Simulation summary

Calculations on Au2 Er1 in I4/mmm with r²SCAN yield a resistivity times mean free path along worst axis of 16.5 ×10⁻¹⁶ Ω m².

With r²SCAN, we obtain for Ga1 Mo2 Ru3 in P4/mmm a resistivity times mean free path along worst axis of 13.5 ×10⁻¹⁶ Ω m².

With r²SCAN, we obtain for Mo4 Ta1 in I4/mmm a resistivity times mean free path along worst axis of 11.0 ×10⁻¹⁶ Ω m².

Calculations on Mg2 Ru1 Y3 in Cmmm with r²SCAN yield a resistivity times mean free path along worst axis of 36.6 ×10⁻¹⁶ Ω m².

Calculations on CaPdAl3 in Pnma with r²SCAN yield a resistivity times mean free path along worst axis of 37.7 ×10⁻¹⁶ Ω m².

Calculations on HfZrTiPd4As4 in Pm with r²SCAN yield a resistivity times mean free path along worst axis of 189 ×10⁻¹⁶ Ω m².

Calculations on Pd8Au2Al in C2/m with r²SCAN yield a resistivity times mean free path along worst axis of 15.2 ×10⁻¹⁶ Ω m².

Calculations on Mg7 Sn5 in C2/m with r²SCAN yield a resistivity times mean free path along worst axis of 115 ×10⁻¹⁶ Ω m².

With r²SCAN, we obtain for Ga2 La2 Sr1 Zn2 in R-3m a resistivity times mean free path along worst axis of 111 ×10⁻¹⁶ Ω m².

Calculations on Au1 Sn1 Y1 in P6_3mc with r²SCAN yield a resistivity times mean free path along worst axis of 187 ×10⁻¹⁶ Ω m².

Calculations on TaV3Ga2 in C2/m with r²SCAN yield a resistivity times mean free path along worst axis of 26.3 ×10⁻¹⁶ Ω m².

Calculations on In17 Sr2 in R-3m with r²SCAN yield a resistivity times mean free path along worst axis of 20.4 ×10⁻¹⁶ Ω m².

With r²SCAN, we obtain for C2 Ga1 S1 Y4 in P-6m2 a resistivity times mean free path along worst axis of 239 ×10⁻¹⁶ Ω m² and a spin polarisation of current of 0.0 %.

Calculations on As2 Fe1 O7 in C2 with r²SCAN+U yield a resistivity times mean free path along worst axis of 88.4 ×10⁻¹⁶ Ω m² and a spin polarisation of current of 100 %.

With r²SCAN, we obtain for Bi3 O10 P2 in P-1 a resistivity times mean free path along worst axis of 284 ×10⁻¹⁶ Ω m² and a spin polarisation of current of -86 %.

Calculations on Ca2 Sn1 Zn1 in Amm2 with r²SCAN yield a resistivity times mean free path along worst axis of 35.2 ×10⁻¹⁶ Ω m².

With r²SCAN, we obtain for Cu8 Hf1 In3 in R3m a resistivity times mean free path along worst axis of 24.8 ×10⁻¹⁶ Ω m².

Calculations on Ba2CaRh in Immm with r²SCAN+rVV10 yield a resistivity times mean free path along worst axis of 39.9 ×10⁻¹⁶ Ω m² and a spin polarisation of current of 9 %.

With r²SCAN+rVV10, we obtain for Ba1 Bi3 Ca1 in Pnna a resistivity times mean free path along worst axis of 103 ×10⁻¹⁶ Ω m².

With r²SCAN, we obtain for La4PdGa in C2/c a resistivity times mean free path along worst axis of 30.4 ×10⁻¹⁶ Ω m².

With r²SCAN, we obtain for Gd3MnB7 in Cmcm a resistivity times mean free path along worst axis of 40.0 ×10⁻¹⁶ Ω m² and a spin polarisation of current of 13 %.

Calculations on Ga2 Ni3 Pt3 in Pmmm with r²SCAN yield a resistivity times mean free path along worst axis of 15.6 ×10⁻¹⁶ Ω m² and a spin polarisation of current of 2 %.

With r²SCAN, we obtain for Cu3 Ge4 Ir1 Y2 in P-4m2 a resistivity times mean free path along worst axis of 19.5 ×10⁻¹⁶ Ω m².

With r²SCAN, we obtain for Au5 Mg4 Sr1 in P4/mmm a resistivity times mean free path along worst axis of 20.8 ×10⁻¹⁶ Ω m².